DFT results

## Ga1 Sb1 Y2 Zr2 (I4mm, #107)
r²SCAN results
reflectivity (450 nm): 43 %
reflectivity (550 nm): 43 %
reflectivity (633 nm): 45 %
reflectivity (650 nm): 46 %